Computed values

crystal, space group, system, theory, remark, result
As2Ga3In2Sb3, R3m, under biaxial strain of +0.5% in the (10-10) plane, PET-OMAD-S (machine-learned potential), -, lowest zone-center optical phonon frequency (negative if imaginary) 27.99 cm⁻¹
Ba2Y2O5, P21/c, on the lattice of Ba2Bi2O5, hybrid DFT (HSE06), -, extinction coefficient at 589 nm 0.000
Y5PdAl4, P4/mmm, "neutral Al vacancy, site 2h at 0.5 0.5 0.1, Al-rich", DFT (r2SCAN), -, unrelaxed defect formation energy 1.31 eV; variation of the total magnetic moment 0.0 Bohr magnetons
FePdNi4, F-43m, -, vdW-DF-cx, doubtful, net magnetization 0.86 Bohr magnetons per atom